r²SCAN run on tetragonal GeMoRu2 in #123 finished: interband ε_2 at 0.5 eV = 21, interband ε_2 at 0.75 eV = 25, interband ε_2 at 1 eV = 25, interband ε_2 at 1.25 eV = 23, interband ε_2 at 1.5 eV = 32, interband ε_2 at 2 eV = 33
r²SCAN run on hexagonal Ga3RhSr in #194 finished: V_zz(Ga) = -5.56 ×10²¹ V/m², asymmetry parameter η of the Ga EFG tensor = 0.85, size of the Ga NMR quadrupolar coupling C_Q = 23.0 MHz, highest NQR transition frequency for Ga = 12.8 MHz
r2SCAN shifted to the HSE06 gap run on rhombohedral AgF6Pu in #148 finished: computed absorption onset relative to the band gap = 0.47 eV, lowest photon energy with direct absorption coefficient α_dir ≥ 10 μm⁻¹ = 2.19 eV, absorption coefficient at 589 nm from direct transitions = 0.13 per μm, theoretical maximum power conversion efficiency of a 0.5 μm thick solar cell from direct absorption = 15.5 %
DD-r2SCANH run on monoclinic C8H8BrNO2 in #4, +6.75% shear strain between [100] and [010] finished: computed band-gap energy = 4.83 eV